At the r2SCAN level, Cu in P6/mmm, hexagonal shows a 3d-projected electron count per Cu site in the occupied bands of 9.8 and an occupied Cu 3d band center relative to the Fermi level of -2.98 eV.

At the r2SCAN level, Rb₂PaUO₆ in P4/mmm, tetragonal shows a 6d-projected electron count per U site in the occupied bands of 1.6, a normalized first moment of the occupied U 6d projected density of states about the VBM of -4.28 eV, a 5f-projected electron count per U site in the occupied bands of 2.6, a normalized first moment of the occupied U 5f projected density of states about the VBM of -1.94 eV, a 2p-projected electron count per O site in the occupied bands of 4.7 and a normalized first moment of the occupied O 2p projected density of states about the VBM of -3.36 eV.

According to r2SCAN, Rb3NaPbO4 in P21/c has a 2p-projected electron count per O site in the occupied bands of 5.1 and a normalized first moment of the occupied O 2p projected density of states about the VBM of -0.67 eV.

At the r2SCAN+U level, CuCdPtO4 in Imma shows a 2p-projected electron count per O site in the occupied bands of 5.1 and a normalized first moment of the occupied O 2p projected density of states about the VBM of -3.76 eV.

At the r2SCAN level, RbPTeO₅ in P1̄, triclinic shows a 5p-projected electron count per Te site in the occupied bands of 1.9, a normalized first moment of the occupied Te 5p projected density of states about the VBM of -4.57 eV, a 2p-projected electron count per O site in the occupied bands of 5.0 and a normalized first moment of the occupied O 2p projected density of states about the VBM of -2.72 eV.

At the r2SCAN level, Ba₂Ag₃In₄Ge in P4̄m2, tetragonal shows a 5p-projected electron count per In site in the occupied bands of 2.4, an occupied In 5p band center relative to the Fermi level of -2.32 eV, a 4s-projected electron count per Ge site in the occupied bands of 1.5, an occupied Ge 4s band center relative to the Fermi level of -8.18 eV, a 4p-projected electron count per Ge site in the occupied bands of 3.0 and an occupied Ge 4p band center relative to the Fermi level of -2.81 eV.

At the r2SCAN level, Mn₃GeN in Pm3̄m, cubic shows a 3d-projected electron count per Mn site in the occupied bands of 5.5, an occupied Mn 3d band center relative to the Fermi level of -3.22 eV, a 4s-projected electron count per Ge site in the occupied bands of 1.6, an occupied Ge 4s band center relative to the Fermi level of -9.25 eV, a 4p-projected electron count per Ge site in the occupied bands of 3.5 and an occupied Ge 4p band center relative to the Fermi level of -3.59 eV.

According to r2SCAN, PbNb₂O₆ in R3, rhombohedral has a 2p-projected electron count per O site in the occupied bands of 4.8 and a normalized first moment of the occupied O 2p projected density of states about the VBM of -2.26 eV.

According to r2SCAN, Co3GeSi2 in P6/mmm has a 3p-projected electron count per Si site in the occupied bands of 2.8 and an occupied Si 3p band center relative to the Fermi level of -4.50 eV.

According to r2SCAN, CaLaRh₄Sn₂ in P6̄m2, hexagonal has a 5s-projected electron count per Sn site in the occupied bands of 1.4, an occupied Sn 5s band center relative to the Fermi level of -8.04 eV, a 5p-projected electron count per Sn site in the occupied bands of 2.7 and an occupied Sn 5p band center relative to the Fermi level of -3.28 eV.

At the r2SCAN level, La₅As₂O₁₀Br in C2/m, monoclinic shows a 5d-projected electron count per La site in the occupied bands of 1.1, a normalized first moment of the occupied La 5d projected density of states about the VBM of -2.54 eV, a 4f-projected electron count per La site in the occupied bands of 0.2, a normalized first moment of the occupied La 4f projected density of states about the VBM of -1.65 eV, a 4s-projected electron count per As site in the occupied bands of 1.3 and a normalized first moment of the occupied As 4s projected density of states about the VBM of -6.84 eV.

At the r2SCAN+rVV10 level, C₂H₄K₂N₂O₅ in P2₁/c, monoclinic shows a 2p-projected electron count per N site in the occupied bands of 2.6, a normalized first moment of the occupied N 2p projected density of states about the VBM of -5.50 eV, a 1s-projected electron count per H site in the occupied bands of 0.5 and a normalized first moment of the occupied H 1s projected density of states about the VBM of -6.69 eV.

At the r2SCAN+rVV10 level, PbIn₄S₇ in Pmn2₁, orthorhombic shows a 6s-projected electron count per Pb site in the occupied bands of 1.9, a normalized first moment of the occupied Pb 6s projected density of states about the VBM of -6.86 eV, a 6p-projected electron count per Pb site in the occupied bands of 1.4, a 5s-projected electron count per In site in the occupied bands of 0.9, a normalized first moment of the occupied In 5s projected density of states about the VBM of -6.07 eV and a 5p-projected electron count per In site in the occupied bands of 1.5.

According to r2SCAN, Ba₅Pt₂O₉ in P321, trigonal has a 5p-projected electron count per Ba site in the occupied bands of 5.9, a normalized first moment of the occupied Ba 5p projected density of states about the VBM of -11.63 eV, a 5d-projected electron count per Pt site in the occupied bands of 7.7, a normalized first moment of the occupied Pt 5d projected density of states about the VBM of -3.76 eV, a 2p-projected electron count per O site in the occupied bands of 5.1 and a normalized first moment of the occupied O 2p projected density of states about the VBM of -2.63 eV.

According to r2SCAN+rVV10, K₂Sb₄S₇ in C2/c, monoclinic has a 3p-projected electron count per K site in the occupied bands of 6.0, a normalized first moment of the occupied K 3p projected density of states about the VBM of -13.06 eV, a 5s-projected electron count per Sb site in the occupied bands of 1.8, a normalized first moment of the occupied Sb 5s projected density of states about the VBM of -8.14 eV, a 5p-projected electron count per Sb site in the occupied bands of 2.5 and a 3p-projected electron count per S site in the occupied bands of 4.7.

At the r2SCAN+rVV10 level, K2TiTeS2 in Cmcm shows a 3p-projected electron count per K site in the occupied bands of 6.0, a normalized first moment of the occupied K 3p projected density of states about the VBM of -13.82 eV, a 3d-projected electron count per Ti site in the occupied bands of 2.7, a normalized first moment of the occupied Ti 3d projected density of states about the VBM of -2.55 eV, a 5s-projected electron count per Te site in the occupied bands of 1.8 and a normalized first moment of the occupied Te 5s projected density of states about the VBM of -9.91 eV.

According to r2SCAN, Sr₂Au₄In₂Ga in I4/mmm, tetragonal has a 5d-projected electron count per Au site in the occupied bands of 9.7, an occupied Au 5d band center relative to the Fermi level of -4.72 eV, a 5s-projected electron count per In site in the occupied bands of 1.4, an occupied In 5s band center relative to the Fermi level of -5.36 eV, a 5p-projected electron count per In site in the occupied bands of 2.4 and an occupied In 5p band center relative to the Fermi level of -3.01 eV.

At the r2SCAN level, Ag3SnAs7 in P21/m shows a 4s-projected electron count per As site in the occupied bands of 1.7, a normalized first moment of the occupied As 4s projected density of states about the VBM of -11.15 eV, a 4p-projected electron count per As site in the occupied bands of 3.4 and a normalized first moment of the occupied As 4p projected density of states about the VBM of -3.62 eV.

According to r2SCAN, RbTl(CO₃)₂ in C2/c, monoclinic has a 2p-projected electron count per C site in the occupied bands of 1.4, a normalized first moment of the occupied C 2p projected density of states about the VBM of -5.84 eV, a 2p-projected electron count per O site in the occupied bands of 4.8 and a normalized first moment of the occupied O 2p projected density of states about the VBM of -3.17 eV.

According to r2SCAN, LaPO₄ in Cmcm, orthorhombic has a 5d-projected electron count per La site in the occupied bands of 1.0, a normalized first moment of the occupied La 5d projected density of states about the VBM of -3.07 eV, a 4f-projected electron count per La site in the occupied bands of 0.2, a normalized first moment of the occupied La 4f projected density of states about the VBM of -2.05 eV, a 3p-projected electron count per P site in the occupied bands of 1.0 and a normalized first moment of the occupied P 3p projected density of states about the VBM of -4.76 eV.

According to r2SCAN+rVV10, CsCl-type EuSe has a 5d-projected electron count per Eu site in the occupied bands of 1.4, a 4f-projected electron count per Eu site in the occupied bands of 6.9, an occupied Eu 4f band center relative to the Fermi level of -0.38 eV, a 4p-projected electron count per Se site in the occupied bands of 4.6 and an occupied Se 4p band center relative to the Fermi level of -3.44 eV.

According to r2SCAN, Ca₂Pt₃Al₄Ge in P4̄m2, tetragonal has a 5d-projected electron count per Pt site in the occupied bands of 9.2, an occupied Pt 5d band center relative to the Fermi level of -3.87 eV, a 3p-projected electron count per Al site in the occupied bands of 2.3, an occupied Al 3p band center relative to the Fermi level of -3.57 eV, a 4s-projected electron count per Ge site in the occupied bands of 1.4 and an occupied Ge 4s band center relative to the Fermi level of -8.83 eV.

At the r2SCAN level, WCrMnAl in F4̄3m, cubic shows a 5d-projected electron count per W site in the occupied bands of 4.9, an occupied W 5d band center relative to the Fermi level of -3.27 eV, a 3d-projected electron count per Cr site in the occupied bands of 5.3, an occupied Cr 3d band center relative to the Fermi level of -2.33 eV, a 3d-projected electron count per Mn site in the occupied bands of 5.9 and an occupied Mn 3d band center relative to the Fermi level of -2.33 eV.

At the r2SCAN level, Zr₂OsPtBi₂ in I4̄2d, tetragonal shows a 4d-projected electron count per Zr site in the occupied bands of 3.0, a normalized first moment of the occupied Zr 4d projected density of states about the VBM of -2.01 eV, a 5d-projected electron count per Os site in the occupied bands of 7.3, a normalized first moment of the occupied Os 5d projected density of states about the VBM of -1.86 eV, a 5d-projected electron count per Pt site in the occupied bands of 9.0 and a normalized first moment of the occupied Pt 5d projected density of states about the VBM of -3.82 eV.